DFT results

NaAlTe2 in I4/mcm by r²SCAN+rVV10 => average on-site IFC (Na) 13 N/m, average on-site IFC (Al) 131 N/m, average on-site IFC (Te) 95 N/m